Calculated properties

compound; symmetry; method; conventional cell volume [Å³]; number of atoms in the cell
Fe3O5; No. 2; r2SCAN+U; 161.3; 16